{"compound": "triclinic CuMn2(PO4)3", "space_group": "P-1, #2", "method": "HSE06", "computed minimum direct energy gap [eV]": 2.60}
{"compound": "monoclinic CsRbAuF6", "space_group": "Cm, #8", "method": "HSE06", "computed minimum direct energy gap [eV]": 2.62, "bandgap calculated with spin–orbit coupling (SOC) [eV]": 2.58}
{"compound": "monoclinic PdPtSbO6", "space_group": "C2/c, #15", "method": "HSE06", "computed minimum direct energy gap [eV]": 1.31}
{"compound": "orthorhombic InGa2N3", "space_group": "Cmc2_1, #36", "method": "HSE06", "computed minimum direct energy gap [eV]": 2.16, "bandgap calculated with spin–orbit coupling (SOC) [eV]": 2.16}
{"compound": "triclinic bismuth triazide (Bi(N3)3)", "space_group": "P-1, #2", "method": "HSE06", "computed minimum direct energy gap [eV]": 3.14}
{"compound": "sulvanite Cu3NbTe4", "space_group": "P-43m", "method": "r2SCANh", "computed minimum direct energy gap [eV]": 2.09, "crystallographic density D_x [g cm⁻³]": 6.19, "decomposition energy (negative if stable) [meV per atom]": -105}
{"compound": "cubic double perovskite Ba2CaMoO6", "method": "HSE06", "computed minimum direct energy gap [eV]": 3.51, "bandgap calculated with spin–orbit coupling (SOC) [eV]": 3.45}
{"compound": "tetragonal Hf2Pd2InSb", "space_group": "I-42d, #122", "method": "r²SCAN", "computed minimum direct energy gap [eV]": 0.46, "bandgap calculated with spin–orbit coupling (SOC) [eV]": 0.46}